{"formula": "MnZnSi2O6", "sg": "#15", "xc": "r2SCAN+U", "B/G": 1.77, "vl [km s⁻¹]": 6.62, "shear sound velocity [km s⁻¹]": 3.76, "Debye-averaged speed of sound [km s⁻¹]": 4.18, "θD [K]": 551, "glass limit of κ_lat [W/mK]": 1.5}
{"formula": "Ni3CoSc4", "sg": "#123", "xc": "r2SCAN", "remark": "metallic, and in good metals electrons carry most of the heat", "B/G": 2.01, "vl [km s⁻¹]": 5.81, "shear sound velocity [km s⁻¹]": 3.18, "Debye-averaged speed of sound [km s⁻¹]": 3.54, "θD [K]": 422, "glass limit of κ_lat [W/mK]": 1.1}
{"formula": "Ti2MnO4", "sg": "#88", "xc": "r2SCAN+U", "B/G": 3.29, "vl [km s⁻¹]": 7.24, "shear sound velocity [km s⁻¹]": 3.37, "Debye-averaged speed of sound [km s⁻¹]": 3.79, "θD [K]": 498, "glass limit of κ_lat [W/mK]": 1.5}
{"formula": "AuCu2Pd", "sg": "#139", "xc": "r2SCAN", "remark": "metallic, and in good metals electrons carry most of the heat", "B/G": 3.28, "vl [km s⁻¹]": 4.27, "shear sound velocity [km s⁻¹]": 1.99, "Debye-averaged speed of sound [km s⁻¹]": 2.24, "θD [K]": 278, "glass limit of κ_lat [W/mK]": 0.80}
{"formula": "NASICON-type CdZr4P6O24", "xc": "r2SCAN", "B/G": 2.37, "vl [km s⁻¹]": 7.01, "shear sound velocity [km s⁻¹]": 3.64, "Debye-averaged speed of sound [km s⁻¹]": 4.08, "θD [K]": 497, "glass limit of κ_lat [W/mK]": 1.3}
{"formula": "α-PbO2-type manganese(II) fluoride", "xc": "r2SCAN+U", "B/G": 3.18, "vl [km s⁻¹]": 5.36, "shear sound velocity [km s⁻¹]": 2.52, "Debye-averaged speed of sound [km s⁻¹]": 2.84, "θD [K]": 360, "glass limit of κ_lat [W/mK]": 1.1, "lab value": "MnF2 (rutile, P42/mnm): longitudinal speed of sound 5.738 km/s (298 K, isotropic Hill average from single-crystal elastic constants, resonance), transverse speed of sound 2.76 km/s (polycrystal), Debye temperature 397.5 K (298 K, from elastic constants, from Hill average sound velocities at room temperature, ultrasonic pulse)"}
{"formula": "EuZnSbF", "sg": "P4/nmm", "xc": "r2SCAN", "B/G": 2.35, "vl [km s⁻¹]": 3.44, "shear sound velocity [km s⁻¹]": 1.79, "Debye-averaged speed of sound [km s⁻¹]": 2.00, "θD [K]": 215, "glass limit of κ_lat [W/mK]": 0.51}
{"formula": "RuCrV6", "sg": "#65", "xc": "r2SCAN", "remark": "metallic, and in good metals electrons carry most of the heat", "B/G": 5.03, "vl [km s⁻¹]": 6.21, "shear sound velocity [km s⁻¹]": 2.46, "Debye-averaged speed of sound [km s⁻¹]": 2.79, "θD [K]": 354, "glass limit of κ_lat [W/mK]": 1.1}
{"formula": "Ru3MgY4", "sg": "#123", "xc": "r2SCAN", "remark": "metallic, and in good metals electrons carry most of the heat", "B/G": 2.22, "vl [km s⁻¹]": 4.70, "shear sound velocity [km s⁻¹]": 2.49, "Debye-averaged speed of sound [km s⁻¹]": 2.78, "θD [K]": 300, "glass limit of κ_lat [W/mK]": 0.71}
{"formula": "La2Hf2O7 (lanthanum hafnate)", "sg": "#36", "xc": "r2SCAN", "B/G": 1.90, "vl [km s⁻¹]": 5.04, "shear sound velocity [km s⁻¹]": 2.81, "Debye-averaged speed of sound [km s⁻¹]": 3.13, "θD [K]": 381, "glass limit of κ_lat [W/mK]": 0.99}
{"formula": "AlHfRu2", "sg": "#123", "xc": "r2SCAN", "remark": "metallic, and in good metals electrons carry most of the heat", "B/G": 2.16, "vl [km s⁻¹]": 5.53, "shear sound velocity [km s⁻¹]": 2.96, "Debye-averaged speed of sound [km s⁻¹]": 3.30, "θD [K]": 398, "glass limit of κ_lat [W/mK]": 1.0}
{"formula": "Sn3Zn3Cu6Se4S8", "sg": "#8", "xc": "r2SCAN", "B/G": 2.42, "vl [km s⁻¹]": 4.75, "shear sound velocity [km s⁻¹]": 2.45, "Debye-averaged speed of sound [km s⁻¹]": 2.74, "θD [K]": 296, "glass limit of κ_lat [W/mK]": 0.71}
{"formula": "Sc2ZrAu2", "sg": "P4/mbm", "xc": "r2SCAN", "remark": "metallic, and in good metals electrons carry most of the heat", "B/G": 3.18, "vl [km s⁻¹]": 4.13, "shear sound velocity [km s⁻¹]": 1.94, "Debye-averaged speed of sound [km s⁻¹]": 2.19, "θD [K]": 237, "glass limit of κ_lat [W/mK]": 0.59}
{"formula": "MnRh2IrO8", "sg": "Cmmm", "xc": "r2SCAN+U", "remark": "metallic, and in good metals electrons carry most of the heat", "B/G": 2.49, "vl [km s⁻¹]": 7.08, "shear sound velocity [km s⁻¹]": 3.62, "Debye-averaged speed of sound [km s⁻¹]": 4.06, "θD [K]": 557, "glass limit of κ_lat [W/mK]": 1.7}
{"formula": "K2Se5 (potassium pentaselenide)", "sg": "#19", "xc": "r2SCAN+rVV10", "B/G": 2.05, "vl [km s⁻¹]": 2.75, "shear sound velocity [km s⁻¹]": 1.50, "Debye-averaged speed of sound [km s⁻¹]": 1.67, "θD [K]": 162, "glass limit of κ_lat [W/mK]": 0.34}
{"formula": "Hf3Ag4", "sg": "I4/mmm", "xc": "r2SCAN", "remark": "metallic, and in good metals electrons carry most of the heat", "B/G": 2.37, "vl [km s⁻¹]": 4.09, "shear sound velocity [km s⁻¹]": 2.12, "Debye-averaged speed of sound [km s⁻¹]": 2.38, "θD [K]": 266, "glass limit of κ_lat [W/mK]": 0.65}
{"formula": "VGaMgO4", "sg": "#91", "xc": "r2SCAN+U", "B/G": 2.04, "vl [km s⁻¹]": 8.15, "shear sound velocity [km s⁻¹]": 4.43, "Debye-averaged speed of sound [km s⁻¹]": 4.95, "θD [K]": 677, "glass limit of κ_lat [W/mK]": 2.0}
{"formula": "VTiInF6", "sg": "#15", "xc": "r2SCAN+U", "B/G": 3.61, "vl [km s⁻¹]": 3.71, "shear sound velocity [km s⁻¹]": 1.67, "Debye-averaged speed of sound [km s⁻¹]": 1.88, "θD [K]": 218, "glass limit of κ_lat [W/mK]": 0.59}
{"formula": "BaSeF6", "sg": "#166", "xc": "r2SCAN", "B/G": 2.31, "vl [km s⁻¹]": 4.36, "shear sound velocity [km s⁻¹]": 2.28, "Debye-averaged speed of sound [km s⁻¹]": 2.55, "θD [K]": 309, "glass limit of κ_lat [W/mK]": 0.82}
{"formula": "WSc2Si2", "sg": "#127", "xc": "r2SCAN", "remark": "metallic, and in good metals electrons carry most of the heat", "B/G": 1.39, "vl [km s⁻¹]": 6.56, "shear sound velocity [km s⁻¹]": 3.98, "Debye-averaged speed of sound [km s⁻¹]": 4.40, "θD [K]": 508, "glass limit of κ_lat [W/mK]": 1.2}
{"formula": "AgNi2Mg3", "sg": "#123", "xc": "r2SCAN", "remark": "metallic, and in good metals electrons carry most of the heat", "B/G": 1.95, "vl [km s⁻¹]": 5.10, "shear sound velocity [km s⁻¹]": 2.82, "Debye-averaged speed of sound [km s⁻¹]": 3.14, "θD [K]": 377, "glass limit of κ_lat [W/mK]": 0.97}
{"formula": "Zr5CN4", "sg": "#87", "xc": "r2SCAN", "remark": "metallic, and in good metals electrons carry most of the heat", "B/G": 1.55, "vl [km s⁻¹]": 8.19, "shear sound velocity [km s⁻¹]": 4.83, "Debye-averaged speed of sound [km s⁻¹]": 5.35, "θD [K]": 691, "glass limit of κ_lat [W/mK]": 1.9}
{"formula": "Al4IrRh2Co", "sg": "#166", "xc": "r2SCAN", "remark": "metallic, and in good metals electrons carry most of the heat", "B/G": 2.03, "vl [km s⁻¹]": 6.12, "shear sound velocity [km s⁻¹]": 3.34, "Debye-averaged speed of sound [km s⁻¹]": 3.73, "θD [K]": 472, "glass limit of κ_lat [W/mK]": 1.3}
{"formula": "ordered CaMgGe0.5Si0.5", "sg": "#99", "xc": "r2SCAN", "B/G": 1.28, "vl [km s⁻¹]": 6.19, "shear sound velocity [km s⁻¹]": 3.82, "Debye-averaged speed of sound [km s⁻¹]": 4.22, "θD [K]": 439, "glass limit of κ_lat [W/mK]": 0.94}